DFT results

r²SCAN run on Co12Pd4N3 (P4/mmm) finished: ρ = 9.26 g/cm^3, decomposition energy (negative if stable) = 18 meV/atom, crystal binding energy relative to isolated atoms = 4.60 eV atom⁻¹, DOS at the Fermi level = 0.68 per eV per atom